DFT results

SnGe5 [Imm2], +1.5% biaxial strain in the (010) plane by GFN1-xTB (tight binding) -> atomic volume 26 Å3/atom
cubic MgAl₂O₄(110) on top of cubic GaP(110) by r2SCAN+rVV10 -> work of interfacial separation 1.14 J m⁻², d_min (film–substrate) 1.94 Å, interface dipole potential step ΔV -1.00 eV
hexagonal YHS [P-6m2] by r²SCAN -> Debye-averaged speed of sound 4.48 km s⁻¹, fastest elastic wave speed in any crystal direction 6.97 km s⁻¹, minimum acoustic velocity v_min over all propagation directions 3.83 km s⁻¹, longitudinal acoustic impedance of the polycrystalline aggregate 29.5 MRayl, minimum lattice thermal conductivity at room temperature (Cahill model) 1.12 W m-1 K-1
tetragonal Mg₅Ag₃ [I4/mmm] by r²SCAN (remark: metallic, and in good metals electrons carry most of the heat) -> bulk-to-shear modulus ratio 2.00, longitudinal sound velocity 4.51 km s⁻¹, speed of sound (transverse waves) 2.47 km s⁻¹, Debye-averaged speed of sound 2.75 km s⁻¹, Debye temperature TD 308 K, minimum lattice thermal conductivity 0.74 W m-1 K-1
tetragonal BaPd₂InSn [P4/nmm] by r²SCAN -> absorption cross section per particle volume (C_abs/V) for a small sphere immersed in water, 400 to 700 nm 35 μm²/μm³, absorption cross section per particle volume (C_abs/V) for a small sphere immersed in water, 700 to 1350 nm 4.0 μm²/μm³
rhombohedral ordered Sn₀.₅Ge₁.₅O₃ [R3] by r2SCAN+rVV10 -> lowest zone-centre optic mode frequency (negative when imaginary) 133.6 1/cm
monoclinic BaMgSiS₄ [P2₁/m] by r²SCAN -> elastic constant C46 0.5 GPa
Pnma SrZrO3(010) on Fm-3m PbS(100) by r2SCAN+rVV10 with HSE06 band edges -> band offset VBM(film) − VBM(substrate) -2.96 eV